First-principles data

Crystal  Symmetry  Functional  Energy above the hull (EAH) [meV per atom]  Cohesive energy per atom [eV per atom]  Total DOS at the Fermi energy [per eV per atom]  Band value of the electronic specific heat coefficient [mJ/(mol K²)]  Calculated density [g cm⁻³]
AgRh2La2  P4/mbm  r2SCAN meta-GGA  54  4.92  0.60  7.10  8.68
Sc6PdIn2  P-62m  r2SCAN meta-GGA  20  4.19  0.67  14.13  4.91
ScCeS3  Cmcm  r2SCAN meta-GGA  0.0  5.70  0.09  1.10  4.28
Rh3VMg2  P4/mmm  r2SCAN meta-GGA  39  4.58  0.64  9.06  7.90